| Compound | Symmetry | Theory | Unit cell volume (Z = 4) [Å³] |
|---|---|---|---|
| SrPd4In | F-43m | r²SCAN | 451.8 |